{"formula": "Hf3Ti3Ge2Si", "sg": "P-62m", "xc": "PET-OMat-S (machine-learned potential)", "unit cell volume [Å³]": 159.0, "number of formula units Z": 1}
{"formula": "ZnS (zinc sulfide)", "sg": "P3m1", "xc": "DFT-PBEsol", "conventional cell volume [Å³]": 384.8, "number of formula units Z": 10}
{"formula": "CmB₄O₈", "sg": "C2/c", "xc": "DFT (r2SCAN)", "conventional cell volume [Å³]": 448.2, "number of atoms in the cell": 52}
{"formula": "ScOI", "sg": "Pmmn", "xc": "DFT (r2SCAN)", "conventional cell volume [Å³]": 143.1, "number of formula units Z": 2, "volume per atom [Å³]": 23.85}
{"formula": "perovskite lanthanum lutetium oxide", "xc": "SevenNet-l3i5 (machine-learned potential)", "unit cell volume (20 atoms) [Å³]": 294.4, "volume per atom [Å³]": 14.72}
{"formula": "TlRbS", "sg": "Pnma", "xc": "r2SCAN+rVV10", "cell volume V [Å³]": 387.1, "number of formula units Z": 4}
{"formula": "α-cristobalite germanium dioxide", "sg": "P4₁2₁2", "xc": "DFT-PBE", "cell volume (Z = 4) [Å³]": 189.8}
{"formula": "SnSi₃", "sg": "I4̄2d", "xc": "PET-OMAD-S (machine-learned potential)", "cell volume [Å³]": 288.6, "number of formula units Z": 4}
{"formula": "NbZrO4", "sg": "P4/mmm", "xc": "MACE-MPA-0 (machine-learned potential)", "conventional cell volume [Å³]": 65.94, "number of atoms in the cell": 6}
{"formula": "Pt₅LaAs", "sg": "P4/mmm", "xc": "DFT-PBEsol", "cell volume [Å³]": 122.6, "number of atoms in the cell": 7, "volume per atom [Å³]": 17.51}
{"formula": "FeMoO₄ (iron(II) molybdate)", "sg": "P1̄", "xc": "r2SCAN+U", "unit cell volume [Å³]": 131.4, "number of formula units Z": 2}
{"formula": "Pt₂HfS₂Se₄", "sg": "P3m1", "xc": "rev-vdW-DF2", "cell volume V (Z = 1) [Å³]": 194.6}
{"formula": "C₅Si₃", "sg": "Amm2", "xc": "hybrid DFT (HSE06)", "conventional cell volume (Z = 2) [Å³]": 154.3, "volume per atom [Å³]": 9.646}
{"formula": "ordered Hg₀.₂₅Cd₀.₇₅Te", "sg": "Pmm2", "xc": "DFT (r2SCAN)", "unit-cell volume [Å³]": 282.5, "number of atoms in the cell": 8}
{"formula": "NiPd₂Ti₅Si₈", "sg": "Pm", "xc": "DFT-PBEsol", "cell volume V (Z = 1) [Å³]": 225.9, "volume per atom [Å³]": 14.12}
{"formula": "TiAsO₃", "sg": "Pmm2", "xc": "r2SCAN+U+rVV10", "unit cell volume [Å³]": 61.70, "number of atoms in the cell": 5}